Simulation summary

P-6m2 TaN(10-10) on Pnma NiSi(111) | r2SCAN+rVV10 | ideal work of separation: 2.28 J m⁻² | shortest film–substrate distance: 1.79 angstrom | contact potential difference: 0.90 eV
B2 HoMg(100) deposited on orthorhombic SrV2O6(001) | r2SCAN+rVV10 (remark: this method failed a lab check: work of separation) | ideal work of separation: 2.77 J m⁻²
CsCl-type YbIn(100) deposited on β-NaN3(01-12) | r2SCAN+rVV10 (remark: this method failed a lab check: work of separation) | ideal work of separation: 1.17 J m⁻²
NiAs-type RhTe(10-10) deposited on cubic Ir(110) | r2SCAN+rVV10 | ideal work of separation: 2.81 J m⁻² | shortest film–substrate distance: 2.79 angstrom | contact potential difference: -0.30 eV
Ir(111) on Zr-ended SrZrO3(010) (orthorhombic perovskite structure) | r2SCAN+rVV10 (remark: this method failed a lab check: a work of adhesion's change between two substrates) | ideal work of separation: 1.55 J m⁻² | effective work of adhesion min(W_sep, 2γ_metal): 1.55 J m⁻² | contact angle θ: 118 degrees
monoclinic Cu2SiS3(010) deposited on rhombohedral LaAlO3(11-20) | r2SCAN+rVV10 | ideal work of separation: 1.56 J m⁻² | shortest film–substrate distance: 1.68 angstrom | interface dipole (ID): 2.18 eV
orthorhombic Nb2C(201) deposited on rhombohedral BaGeF6(11-20) | r2SCAN+rVV10 (remark: this method failed a lab check: work of separation) | ideal work of separation: 0.567 J m⁻²
P6/mmm YGa2(11-20) on P-3m1 Ge2As2Te5(0001) | r2SCAN+rVV10 (remark: this method failed a lab check: work of separation) | ideal work of separation: 0.939 J m⁻²
cubic PtSn2(110) deposited on cubic Gd2O3(110) | r2SCAN+rVV10 (remark: this method failed a lab check: work of separation) | ideal work of separation: 0.882 J m⁻²
F-43m AlSb(110) on P-3m1 HfS2(0001) | r2SCAN+rVV10 | ideal work of separation: 0.20 J m⁻² | shortest film–substrate distance: 3.46 angstrom | interface dipole (ID): -0.24 eV
I41/amd TiO2(112) on P4/nmm WO3(001) | r2SCAN+rVV10 | ideal work of separation: 1.14 J m⁻² | shortest film–substrate distance: 1.98 angstrom | interface dipole (ID): 0.428 eV
β-Mo2N(100) deposited on WC-type MoP(10-11) | r2SCAN+rVV10 | ideal work of separation: 3.77 J m⁻² | shortest film–substrate distance: 2.18 angstrom | contact potential difference: -0.423 eV
rhombohedral InSe(0001) deposited on c-BN(110) | r2SCAN+rVV10 | ideal work of separation: 0.34 J m⁻² | shortest film–substrate distance: 3.17 angstrom | interface dipole (ID): -0.18 eV
Fm-3m Pd(111) on F-43m AgI(111)A, fit 3 | r2SCAN+rVV10 (remark: this method failed a lab check: work of separation) | ideal work of separation: 1.02 J m⁻²
P-3m1 Ti2O(0001) on Pnma HfSi(001) | r2SCAN+rVV10 | ideal work of separation: 3.87 J m⁻² | shortest film–substrate distance: 2.56 angstrom | contact potential difference: 0.97 eV
trigonal SiO2(01-11) deposited on tetragonal MnF2(100) | r2SCAN+rVV10 | ideal work of separation: 0.595 J m⁻² | shortest film–substrate distance: 1.63 angstrom | interface dipole (ID): -0.554 eV
cubic CdS(110) deposited on orthorhombic Sc2Te3(001) | r2SCAN+rVV10 | ideal work of separation: 0.94 J m⁻² | shortest film–substrate distance: 2.70 angstrom | interface dipole (ID): 0.01 eV
cubic VN(100) deposited on cubic ScPd3(100) | r2SCAN+rVV10 | ideal work of separation: 2.79 J m⁻² | shortest film–substrate distance: 2.11 angstrom | contact potential difference: -0.36 eV
β-NaN3(01-12) deposited on orthorhombic Ba2ZnSb2(011), fit 2 | r2SCAN+rVV10 | ideal work of separation: 0.343 J m⁻² | shortest film–substrate distance: 2.82 angstrom | interface dipole (ID): -0.556 eV
hexagonal Sc5Si3(0001) deposited on InSe(0001) [P63/mmc] | r2SCAN+rVV10 (remark: this method failed a lab check: work of separation) | ideal work of separation: 1.89 J m⁻²
rock-salt CdO(100) deposited on orthorhombic Ca2SnO4(010), fit 2 | r2SCAN+rVV10 | ideal work of separation: 1.84 J m⁻² | shortest film–substrate distance: 2.06 angstrom | interface dipole (ID): -1.49 eV
Ni(111)/zircon-type YPO4(100) interface | r2SCAN+rVV10 (remark: this method failed a lab check: a work of adhesion's change between two substrates) | ideal work of separation: 0.95 J m⁻² | effective work of adhesion min(W_sep, 2γ_metal): 0.95 J m⁻² | contact angle θ: 128 degrees
Ag(001)/anti-CdI2-type Ta2C(0001) interface | r2SCAN+rVV10 | ideal work of separation: 3.23 J m⁻² | effective work of adhesion min(W_sep, 2γ_metal): 2.59 J m⁻² | contact angle θ: 0 degrees | interfacial spacing d: 2.32 angstrom
tetragonal LaOCl(001) deposited on cubic BaSnO3(100), fit 2 | r2SCAN+rVV10 | ideal work of separation: 0.349 J m⁻² | shortest film–substrate distance: 2.91 angstrom | interface dipole (ID): -0.340 eV